Computed values

ensemble Monte Carlo (on r²SCAN's valleys corrected by HSE06, with an input set by hand) gives Cd2Si3Se7S (P1) (bands: hse06, direction: fastest, kelvin: 300, field: 100, length: 50, deformation: 0.5) (remark: with an input chosen by hand) a maximum drift velocity of electrons of 1.24 10⁷ cm/s, a field at which electrons reach 90% of their maximum velocity of 73 kV/cm, a drift velocity of electrons at 100 kV/cm of 1.24 10⁷ cm/s, a mean energy of electrons at 100 kV/cm of 0.222 eV, a mean velocity of electrons over their first 50 nm at 100 kV/cm of 1.28 10⁷ cm/s and an electron mobility along the field by Monte Carlo of 210 cm²/(V s).
ensemble Monte Carlo (on r²SCAN's valleys corrected by HSE06) gives CuPt-ordered InGaP$_{2}$ (bands: hse06, direction: fastest, kelvin: 300, field: 20, length: 50) a maximum drift velocity of electrons of 2.19 10⁷ cm/s, a field at which electrons reach 90% of their maximum velocity of 11 kV/cm, a field at the electrons' peak velocity of 16 kV/cm, a fall of the electrons' velocity between the field of its maximum and twice that field of 26 %, a drift velocity of electrons at 20 kV/cm of 2.08 10⁷ cm/s and a mean energy of electrons at 20 kV/cm of 0.259 eV.
ensemble Monte Carlo (on r²SCAN's valleys corrected by HSE06, with an input set by hand) predicts that kesterite Ag₂ZnGeS₄ (bands: hse06, direction: fastest, kelvin: 300, field: 100, length: 50, height: 0.28) (remark: with an input chosen by hand) has a maximum drift velocity of electrons of 1.29 10⁷ cm/s, a field at which electrons reach 90% of their maximum velocity of 28 kV/cm, a field at the electrons' peak velocity of 40 kV/cm, a fall of the electrons' velocity between the field of its maximum and twice that field of 28 %, a drift velocity of electrons at 100 kV/cm of 0.78 10⁷ cm/s and a mean energy of electrons at 100 kV/cm of 0.269 eV.